Simulation summary

With r²SCAN, we obtain for Au5As (P4/mmm) an E_f of 0.12 eV atom⁻¹.
Calculations on C9H16O5Si2 (C2/c) with HSE yield a calculated band gap of 7.44 eV.
Calculations on W4S2Te3Se3 (Pm) with DFT-LDA yield a calculated minimum vertical band gap of 1.097 eV.
Calculations on ZnRh2Zr (P4/mmm) with r²SCAN yield a Rh–Zn nearest-neighbor distance of 2.72 angstrom and a Zr–Rh nearest-neighbor distance of 2.72 angstrom.
Calculations on Hf2VN4 (P63/mmc) with r2SCAN+rVV10 (remark: the magnetic order is undecided) yield a largest atomic magnetic moment of 0.79 Bohr magnetons, a magnetization of 0.13 T, an unsigned degree of spin polarisation at EF of 87 % and a min(E_non-FM) − EFM of 2 meV per magnetic atom.
Calculations on the 121Sb Mössbauer spectrum of Ca3SbBO3 (P63/mmc) with r²SCAN yield an isomeric shift of Sb referred to InSb of 1.93 mm/s, an e²qQ for Sb of 1.80 mm/s, a principal EFG component Vzz at the Sb site of -4.11 ×10²¹ V/m² and a ηQ(Sb) of 0.00.
Calculations on Ba2Na2CsH5I2 (I4/mmm) with r2SCAN+U ΔSCF, scaled to measurement yield a predicted lowest Ce³⁺ 4f → 5d excitation energy of 2.91 eV.
Calculations on PtK4O4 (C2/m) with r2SCAN + spin-orbit coupling yield a magnetocrystalline anisotropy energy per unit volume of 2.59 MJ/m³ and a magnetic anisotropy energy (MAE) of 2.7 meV per magnetic atom.